Calculated properties

TiN(100) (Fm-3m)/CaHI(001) (P4/nmm) / r2SCAN+rVV10 / minimum distance across the interface d_min 3.36 Å / interface dipole (ID) -0.108 eV
6H-perovskite Ru2LaBa3O9 / DFT (r2SCAN) / average electron effective mass 2.20 m0
Pb4CdSTe4 (R3m), +2.4% shear strain between [11-20] and [1-100] / hybrid DFT (HSE06) / avg. NN distance rNN 3.052 Å / shortest center-to-vertex distance in the Pb coordination polyhedron 2.935 Å / distance from Pb to its farthest first-shell neighbor 3.324 Å
Cu2AgTeS (P21/m, #11) / DFT (r2SCAN) / mean atoms-in-molecules (AIM) basin volume for Ag 18.6 Å³ / mean atoms-in-molecules (AIM) basin volume for Cu 12.6 Å³ / mean atoms-in-molecules (AIM) basin volume for Te 30.7 Å³ / mean atoms-in-molecules (AIM) basin volume for S 21.2 Å³
SnCa2O4 (Pbam, #55), interstitial O (O_i) / r2SCAN with HSE06 band edges / full width at half maximum of the emission band at 300 K for hole capture at charge -2 0.62 eV
MnSiN2 (Pna21, #33) / DFT (r2SCAN) / distance between the nearest silicon and nitrogen atoms 1.74 Å / distance between the nearest manganese and nitrogen atoms 2.09 Å
Sc2SiO7C (P-1, #2) / DFT (r2SCAN) / bulk modulus B 152 GPa
BeSe(110) (F-43m)/K3AuO(110) (Pm-3m) / r2SCAN+rVV10 / W_sep 0.278 J m-2 / minimum distance across the interface d_min 3.39 Å / interface dipole (ID) 1.59 eV
Pb2Si (I-4m2, #119) / PET-OMat-S (machine-learned potential) / lowest q = 0 optical phonon frequency ν_opt (minus sign if imaginary) 13.65 cm-1
Bi2S3 (R-3m, #166), holes / HSE06+SOC / maximum PF/τ at 300 K 25 ×10¹⁰ W/(m K² s) / maximum PF/τ at 600 K 57 ×10¹⁰ W/(m K² s) / maximum PF/τ at 900 K 85 ×10¹⁰ W/(m K² s)
Bi4Pd4Zr3 (I-42m, #121), holes / HSE06+SOC / S (900 K, doping 1e+18 cm⁻³) -74 μV/K / S (900 K, doping 1e+19 cm⁻³) 296 μV/K / S (900 K, doping 1e+20 cm⁻³) 314 μV/K / S (900 K, doping 1e+21 cm⁻³) 135 μV/K
Ag3Br2Cl4 (C2/m) / hybrid DFT (HSE06) / calculated band gap 1.1 eV
wurtzite BeTe (P63mc), Fe on Be's site, in the growth that favours it most / r2SCAN with HSE06 band edges / E_form at the VBM (q = +1) 0.53 eV / E_form at the VBM (q = 0) 0.71 eV / E_form at the VBM (q = -1) 2.32 eV / E_form at the VBM (q = -2) 5.97 eV
Y2La3Sb3 (P63/mcm, #193) / r2SCAN+rVV10 / 5s-projected electron count per Sb site in the occupied bands 1.5 / occupied Sb 5s band centre relative to EF -9.54 eV / 5p-projected electron count per Sb site in the occupied bands 3.6 / occupied Sb 5p band centre relative to EF -2.85 eV
In2Ca3O6 (I4/mmm, #139), pressurized to 6 GPa / DFT-PBEsol (remark: without LO-TO splitting) / maximum zone-center phonon frequency (no LO-TO splitting) 719 cm-1
ScIn2Se4 (R-3m) / r2SCAN+rVV10 / strain ε of the layer when freed from the bulk -0.2 % / basal spacing of the crystal 13.58 Å / minimum interlayer atom–atom distance 3.80 Å
YTm2Cs3S6 (C2/m, #12) / r2SCAN+rVV10 / energy separation between the two highest valence bands 0.00 eV
C7H3Cl2NO4 (P-1, #2) / r2SCAN+rVV10 shifted to the HSE06 gap / direct-transition absorption onset at α = 1 × 10⁴ cm⁻¹ 3.43 eV / calculated offset of the absorption onset above the band gap 0.07 eV / direct-transition absorption onset at α = 10 × 10⁴ cm⁻¹ 4.01 eV / direct contribution to the absorption coefficient at 589 nm 0.00 per μm / ideal solar cell efficiency for a 0.5 μm thick absorber with direct absorption only 1.6 %
Bi2O2Se (I4/mmm), +1.5% uniaxial strain along [001] / DFT-PBEsol / calculated band gap 0.5 eV
VHfS3Te (P3m1, #156) / hybrid DFT (HSE06) (remark: doubtful: the k-mesh, or the interpolation on it, may be too coarse) / largest atomic spin magnetic moment 1.746 μ_B
AlZnSc2 (Fm-3m, #225) / DFT (r2SCAN) / real part of the relative permittivity at 633 nm -1.8 / imaginary part of the dielectric constant at a wavelength of 633 nm 26
rutile SnO2, Ti interstitial (Ti_i) / r2SCAN with HSE06 band edges (remark: further charges may be stable) / ZPL (h⁺ capture at q = +3) 2.08 eV
Mn3Ti3O (Fd-3m, #227) / DFT (r2SCAN) (remark: the magnetic order is undecided) / net spin moment 0.0 Bohr magnetons per atom
Ag2Cu(SeO3)2 (C2/m) / r2SCAN+rVV10 / C46 -3.5 GPa